Simulation summary

[r²SCAN] trigonal P1 Sc1 Zr1 (space group #164): rigidity modulus = 41 GPa, E = 106 GPa
[PBE] rhombohedral Fe1 O3 Y1 (space group #148): direction-averaged hole mass m_h (harmonic mean) = 0.708 m₀, largest atomic spin magnetic moment = 3.595 μ_B
[LDA] In2AlN3 (space group P-3m1): E_f = -0.44 eV per atom
[r2SCAN+rVV10] rhombohedral Fe7 Si2 Ti1 (space group #166): largest site-resolved magnetic moment = 2.77 μ_B, magnetisation μ_0M = 1.04 T, abs(P(E_F)) = 4 %, lowest energy among non-FM spin configurations, referenced to FM = 137 meV per magnetic atom
[r²SCAN] rhombohedral Ba2 Mn2 O1 P2 (space group #166): calculated density = 4.91 g/cm³, signed distance to the hull of all other phases (positive above) = 100 meV/atom, cohesive energy = 4.32 eV per atom, density of states at the Fermi level = 0.11 per eV per atom
[LDA] MoTiC2 (space group R-3m), on the lattice of MoVC2: mean density of states in a window of roughly ±0.2 eV centred on E_F = 0.321 states/eV per atom, mean magnitude of the group velocity on the Fermi surface = 5.504 10⁵ m/s
[PBEsol] rhombohedral Ga1 N2 Sc1 (space group #160): frequency of the lowest Γ-point optical mode (negative values denote imaginary frequencies) = 124.1 cm-1, average lattice thermal conductivity at 300 K = 52.22 W/m-K, κ_L (⊥ c, 300 K) = 60.66 W/m-K, lattice thermal conductivity in the c direction at 300 K = 35.33 W/m-K, average κ_L at 300 K (isotopically pure) = 54.08 W/m-K
[r²SCAN] HoThSbO2 (space group I4mm): calculated density = 9.31 g/cm³